When Rh3P2 (P-4m2) is calculated with PBEsol+DMFT, the Sommerfeld coefficient γ is 5.685 mJ/(mol K²). When Ga3Mg3Ni2 (Cmcm, No. 63) is calculated with r²SCAN, the E_above_hull is 55 meV atom⁻¹, the cohesive energy E_c is 3.15 eV atom⁻¹, the DOS(E_F) is 0.38 per eV per atom, the Sommerfeld parameter γ from the bare DOS at E_F is 7.12 mJ/(mol K²) and the theoretical density is 5.08 g/cm3. We ran r²SCAN+rVV10 on amorphous Zr54La27Ti19 oxide (remark: a learned potential made the glass) and found that its vibrational entropy S_vib at 300 K is 2.45 k_B per atom and its zero-point energy is 64.9 meV atom⁻¹. When RbK2Na2As4 (C2/m) is calculated with r²SCAN+rVV10, the E_above_hull is 0.0 meV atom⁻¹, the cohesive energy E_c is 2.49 eV atom⁻¹, the DOS(E_F) is 0.14 per eV per atom, the Sommerfeld parameter γ from the bare DOS at E_F is 2.97 mJ/(mol K²) and the theoretical density is 3.15 g/cm3. We ran r²SCAN on Ba2Ag3InSn4 (P-4m2) and found that its E_above_hull is 0.0 meV atom⁻¹, its cohesive energy E_c is 3.26 eV atom⁻¹, its DOS(E_F) is 0.43 per eV per atom, its Sommerfeld parameter γ from the bare DOS at E_F is 10.2 mJ/(mol K²), its theoretical density is 7.16 g/cm3 and its formation energy with SOC is -0.452 eV atom⁻¹. We ran r²SCAN+rVV10 on Bi2Mg2Zn (Ibam, No. 72) and found that its vibrational entropy at 50 K is 42.5 J/(mol K), its vibrational entropy at 100 K is 97.5 J/(mol K), its vibrational entropy at 200 K is 172.0 J/(mol K), its vibrational entropy at 298 K is 219.5 J/(mol K), its vibrational entropy at 600 K is 305.0 J/(mol K) and its vibrational entropy at 1000 K is 368.5 J/(mol K). We ran r²SCAN, harmonic on Cu3O2 (R-3m, No. 166) and found that its S_vib(298 K, r2SCAN) is 138.0 J/(mol K), its highest Γ-point phonon frequency without LO-TO splitting (r2SCAN) is 673 cm-1, its phonon ω_min (r2SCAN, negative if imaginary, else 0) is 0 cm-1, its lowest Γ-point optical phonon frequency (r2SCAN, negative if imaginary) is 105 cm-1, its r2SCAN phonon frequency averaged over all modes is 298 cm-1 and its r2SCAN zero-point vibrational energy is 55.5 meV atom⁻¹. When Eu2O7Tc2 pyrochlore is calculated with r²SCAN, the E_above_hull is 0.0 meV atom⁻¹, the cohesive energy E_c is 5.80 eV atom⁻¹, the DOS(E_F) is 0.79 per eV per atom, the Sommerfeld parameter γ from the bare DOS at E_F is 20.6 mJ/(mol K²) and the theoretical density is 7.31 g/cm3. When MoNbO5 (Amm2, No. 38) (P = 2 GPa) is calculated with PBEsol+DMFT, the Sommerfeld coefficient γ is 16.751 mJ/(mol K²). When natisite-type Li2O5SiV is calculated with r²SCAN+U, the C_v(50 K) is 15.3 J/(mol K), the C_v(100 K) is 52.2 J/(mol K), the C_v(200 K) is 115.2 J/(mol K), the C_v(298 K) is 153.0 J/(mol K), the C_v(600 K) is 198.9 J/(mol K) and the C_v(1000 K) is 214.2 J/(mol K). When Co2La2NiPt (Pmma, No. 51) (Pmma-type order, 100% pairs of dissimilar atoms) is calculated with PBEsol+DMFT, the Sommerfeld coefficient γ is 29.748 mJ/(mol K²). We ran r²SCAN on GeNSnY4 (Cmcm, No. 63) and found that its E_above_hull is 93 meV atom⁻¹, its cohesive energy E_c is 5.19 eV atom⁻¹, its DOS(E_F) is 0.69 per eV per atom, its Sommerfeld parameter γ from the bare DOS at E_F is 11.41 mJ/(mol K²), its theoretical density is 5.55 g/cm3 and its formation energy with SOC is -1.136 eV atom⁻¹. When FeSn (P6/mmm, No. 191) is calculated with PBEsol+DMFT, the Sommerfeld coefficient γ is 67.22 mJ/(mol K²). When GaGe3Sr3 (C2/m, No. 12) is calculated with r²SCAN, the E_above_hull is 52 meV atom⁻¹, the cohesive energy E_c is 3.47 eV atom⁻¹, the DOS(E_F) is 0.23 per eV per atom, the Sommerfeld parameter γ from the bare DOS at E_F is 3.85 mJ/(mol K²) and the theoretical density is 4.87 g/cm3. When B2 RuAl (Pm-3m) is calculated with PBEsol+DMFT, the Sommerfeld coefficient γ is 4.540 mJ/(mol K²). We ran PBEsol+DMFT on PdNi4Zn5 (P4/mmm) and found that its Sommerfeld coefficient γ is 11.40 mJ/(mol K²). When Mg7Sn4Sr3 (C2/m, No. 12) is calculated with r²SCAN, the E_above_hull is 33 meV atom⁻¹, the cohesive energy E_c is 2.62 eV atom⁻¹, the DOS(E_F) is 0.30 per eV per atom, the Sommerfeld parameter γ from the bare DOS at E_F is 10.1 mJ/(mol K²), the theoretical density is 3.92 g/cm3 and the formation energy with SOC is -0.453 eV atom⁻¹. We ran PBEsol+DMFT on MoSiC2 (Pmn21) and found that its Sommerfeld coefficient γ is 7.316 mJ/(mol K²). We ran r²SCAN on CeIn4Ni (Cmcm, No. 63) and found that its E_above_hull is 0.0 meV atom⁻¹, its cohesive energy E_c is 3.50 eV atom⁻¹, its DOS(E_F) is 0.40 per eV per atom, its Sommerfeld parameter γ from the bare DOS at E_F is 5.70 mJ/(mol K²) and its theoretical density is 8.05 g/cm3. When GaGe3Rh4Sr2 (P-4m2, No. 115) is calculated with r²SCAN, the E_above_hull is 55 meV atom⁻¹, the cohesive energy E_c is 4.76 eV atom⁻¹, the DOS(E_F) is 0.44 per eV per atom, the Sommerfeld parameter γ from the bare DOS at E_F is 10.5 mJ/(mol K²) and the theoretical density is 7.76 g/cm3. We ran r²SCAN+U on FeMoO6Ta (P42nm, No. 102) and found that its C_v(50 K) is 24.3 J/(mol K), its C_v(100 K) is 68.4 J/(mol K), its C_v(200 K) is 135.9 J/(mol K), its C_v(298 K) is 171.0 J/(mol K), its C_v(600 K) is 207.9 J/(mol K) and its C_v(1000 K) is 217.8 J/(mol K). When SrRh2Sn2 (I4/mmm) is calculated with PBEsol+DMFT, the Sommerfeld coefficient γ is 4.615 mJ/(mol K²). When Al3AuLa2 (P63/mmc, No. 194) is calculated with r²SCAN, the E_above_hull is 38 meV atom⁻¹, the cohesive energy E_c is 4.32 eV atom⁻¹, the DOS(E_F) is 0.42 per eV per atom, the Sommerfeld parameter γ from the bare DOS at E_F is 6.00 mJ/(mol K²), the theoretical density is 7.02 g/cm3 and the formation energy with SOC is -0.654 eV atom⁻¹. We ran r²SCAN+DMFT at 600 K, paramagnetic on NbO (Pm-3m, No. 221) (double counting: following, bands: r2scan, kelvin: 600) and found that its band gap of the paramagnetic state from DMFT is 0.0 eV, its correlation-induced mass enhancement calculated with DMFT is 1.11, its Sommerfeld coefficient γ per formula unit from DMFT is 2.2 mJ/(mol K²), its maximum persistent local moment μ_loc (one Cartesian component, paramagnetic DMFT) is 0.12 Bohr magnetons and its largest instantaneous local magnetic moment along one axis from DMFT is 1.56 Bohr magnetons. When NbO (NaCl type, Pm-3m) is measured, the band gap is 0 eV (a metal, no gap). When NbO (ordered defect NaCl, Pm-3m) is measured, the Sommerfeld coefficient is 2.48 mJ/(mol K²). When Ni5Si (P-62m, No. 189) is calculated with r²SCAN, the E_above_hull is 49 meV atom⁻¹, the cohesive energy E_c is 4.90 eV atom⁻¹, the DOS(E_F) is 0.95 per eV per atom, the Sommerfeld parameter γ from the bare DOS at E_F is 13.44 mJ/(mol K²) and the theoretical density is 8.55 g/cm3. We ran r²SCAN on AgBaIn2 (R3m, No. 160) and found that its E_above_hull is 84 meV atom⁻¹, its cohesive energy E_c is 2.83 eV atom⁻¹, its DOS(E_F) is 0.43 per eV per atom, its Sommerfeld parameter γ from the bare DOS at E_F is 4.08 mJ/(mol K²) and its theoretical density is 6.32 g/cm3. When Ga3NiRh2Zr3 (P-62m, No. 189) is calculated with PBEsol+DMFT, the Sommerfeld coefficient γ is 13.671 mJ/(mol K²). We ran r²SCAN on CoSiTi (P-62m, No. 189) and found that its E_above_hull is 115 meV atom⁻¹, its cohesive energy E_c is 5.34 eV atom⁻¹, its DOS(E_F) is 0.28 per eV per atom, its Sommerfeld parameter γ from the bare DOS at E_F is 2.01 mJ/(mol K²) and its theoretical density is 5.83 g/cm3. We ran r²SCAN on WNi2Cu (P4/mmm) and found that its E_above_hull is 93 meV atom⁻¹, its cohesive energy E_c is 5.24 eV atom⁻¹, its DOS(E_F) is 0.52 per eV per atom, its Sommerfeld parameter γ from the bare DOS at E_F is 4.88 mJ/(mol K²), its theoretical density is 12.61 g/cm3 and its formation energy with SOC is 0.054 eV atom⁻¹. When MnW4 (I4/m, No. 87) is calculated with PBEsol+DMFT, the Sommerfeld coefficient γ is 26.250 mJ/(mol K²). We ran r²SCAN on As4BaCu6 (I4/mmm, No. 139) and found that its E_above_hull is 42 meV atom⁻¹, its cohesive energy E_c is 3.63 eV atom⁻¹, its DOS(E_F) is 0.42 per eV per atom, its Sommerfeld parameter γ from the bare DOS at E_F is 11.0 mJ/(mol K²) and its theoretical density is 6.91 g/cm3. When the (100) surface of BaNi2SnSb (P4/nmm) (4.5 Å film) is calculated with PBEsol+DMFT, the Sommerfeld coefficient γ is 17.430 mJ/(mol K²).